- CsHSO4 (P2_1/m, #11): DFT (r2SCAN) O 2p electron count per atom (filled states) 4.9, VBM-referenced center of mass of the occupied O 2p partial DOS -2.62 eV
- C6H7N2NaO6 (P-1, #2): r2SCAN+rVV10 electron density-of-states effective mass 8.9 m_e, 300 K effective density of conduction-band states N_C 6.6e+20 cm^-3, energy separation to the next conduction band 0.19 eV, hole eff. mass 16 m_e, hole density-of-states effective mass 11 m_e, N_V (300 K) 9.1e+20 cm^-3
- ZrSeTe, neutral Te vacancy in a sheet, 48-atom simulation cell, with respect to the elemental phases: PET-MAD-S 1.6 (machine-learned potential) energy of formation 1.51 eV
- LiGa6Si (Cmc21): strained cells' stresses (r2SCAN+rVV10) longitudinal modulus used as AMSET input 112 GPa